First-principles data

## Ca2MnIr3Ge4 (#115), neutral point defect V(Ir), site 2g at 0 0.5 0.63, Ir-rich
r²SCAN results
E_f: 1.08 eV

## Nb2RhIrGe2 (#6)
r²SCAN results
average Bader volume of Nb: 14.3 Å3
average Bader volume of Rh: 19.8 Å3
average Bader volume of Ir: 22.5 Å3
average Bader volume of Ge: 17.6 Å3

## Bi6MoO12 (#148), electrons in the conduction band
r²SCAN + SOC results
maximum power factor divided by relaxation time at room temperature: 14 ×10¹⁰ W/(m K² s)
maximum power factor divided by relaxation time at 600 K: 27 ×10¹⁰ W/(m K² s)
maximum power factor divided by relaxation time at 900 K: 33 ×10¹⁰ W/(m K² s)

## K2Au2SnS4 (#2), point defect F(S), site 2i at 0.21 0.5 0.26
r²SCAN+rVV10 with HSE06 band edges results
300 K emission peak width (FWHM) for capture of a CBM electron by the 0 charge state: 0.50 eV

## rhombohedral KNbO3 (R3m), +1.6% biaxial strain in the (11-20) plane
GGA-PBEsol results
softest optical mode frequency at q = 0 (negative if unstable): 162.9 cm^-1
lattice thermal conductivity (κ_xx + κ_yy + κ_zz)/3 at room temperature: 7.351 W/mK
in-plane (⊥ c) lattice thermal conductivity at room temperature: 7.669 W/mK
lattice thermal conductivity parallel to c (300 K): 6.713 W/mK
mean κ_lat of the monoisotopic crystal at room temperature: 7.388 W/mK
measured: unstrained KNbO3 (orthorhombic, Amm2): thermal conductivity 4 W/(m K)

## Si0.25Ge0.75–Ge heterointerface grown on Si0.25Ge0.75(110)
HSE06 + SOC results
conduction band offset of Ge with respect to Si0.25Ge0.75: -0.039 eV
valence band offset of Si0.25Ge0.75 with respect to Ge: -0.258 eV
calculated energy gap of Si0.25Ge0.75: 0.943 eV
calculated energy gap of Ge: 0.646 eV

## Sr2CaMoO6 (#14), point defect Tm(Ca)
r²SCAN with HSE06 band edges results
remark: further charges may be stable; Its formation energy is below zero at every Fermi level, so either the crystal takes up this defect in bulk, or a competing phase that would limit it isn't listed
unpaired electron count excluding 4f shells at charge +1: 0.00
unpaired electron count excluding 4f shells at charge 0: 1

## AlGaF6 (#148)
HSE results
cell volume per atom: 11.7 Å³/atom

## Cr(NH3)3Br3 (#2)
HSE results
max abs(m) in Cr atomic spheres: 2.61 Bohr magnetons

## Cd4Zn7CoMo12O48 (C2)
r²SCAN+U results
crystal density: 1.80 g/cm^3
formation energy ΔE_cp relative to the most competing phases: 86 meV atom⁻¹

## TiSe (#62)
r²SCAN results
maximum local moment m_max: 0.22 Bohr magnetons
μ_0M_s: 0.00 T
magnitude of the spin polarisation of the Fermi-level density of states: 0.00 %
energy of the lowest non-ferromagnetic order relative to the ferromagnetic state: -5 meV per magnetic atom

## CsRb2KI4 (#10)
r²SCAN+rVV10 results
effective hole mass parallel to b: 2.2 m0
hole mass 2° off [101]: 2.3 m0
hole mass 2° off [10−1]: 3.0 m0